1. Co₄Pt₅Cu (P4/mmm), +3% biaxial strain in the (001) plane: PBEsol+DMFT γel 214.1 mJ/(mol K²)
2. Fe₃Al (Pm3̄n): PBEsol+DMFT γel 86.12 mJ/(mol K²)
3. Ti5Co4Al (P4/mmm), -1% biaxial strain in the (110) plane: PBEsol+DMFT γel 51.87 mJ/(mol K²)
4. MgNi₃ (P6₃/mmc): PBEsol+DMFT γel 43.76 mJ/(mol K²)
5. CoCN₂ (P6₃/mmc): PBEsol+DMFT γel 5.224 mJ/(mol K²)
6. Sr₃Cu₂O₅ (Immm): PBEsol+DMFT (remark: doubtful: the run may have ended in a false, metastable or unconverged electronic or spin state) γel 22.23 mJ/(mol K²)
7. TiBiS₂ (P6̄m2), +1.8% shear strain between [11-20] and [0001]: PBEsol+DMFT γel 12.680 mJ/(mol K²)
8. Fe₃Al₂Si (P3̄m1), +1% biaxial strain in the (0001) plane: PBEsol+DMFT γel 22.062 mJ/(mol K²)